Calculated properties

orthorhombic ordered Mg₀.₄Zn₀.₆Te (Imm2) by HSE06 hybrid DFT -> unit cell volume (20 atoms) 615.7 Å³, volume per atom 30.78 Å³
cubic Ga₁₂GdMg₁₆ (I4̄3m) by PBE+U -> conventional cell volume 1165 Å³, number of formula units Z 2, volume per atom 20.08 Å³
Ca2PtSn (P21/m) by r2SCAN meta-GGA -> conventional cell volume 218.3 Å³, number of formula units Z 2
rhombohedral SbGa₃P₄ (R3m) by PBE+D3(BJ) -> unit cell volume (hexagonal axes) 541.1 Å³, number of atoms in the cell 24